Simulation summary

ScInS₂ (space group P6₃/mmc) by GGA-PBEsol => unit-cell volume (8 atoms) 171.3 Å³, volume per atom 21.41 Å³
Zr₃CrIn₂C₂ (space group P3m1) by r²SCAN => cell volume 137.6 Å³, number of atoms in the cell 8
Mn2O3(OH) (space group Pm) by r²SCAN+U => unit-cell volume (Z = 1) 62.86 Å³
CdZnHg₂STe₃ (space group Amm2) by HSE => conventional cell volume 497.3 Å³, number of formula units Z 2, volume per atom 31.08 Å³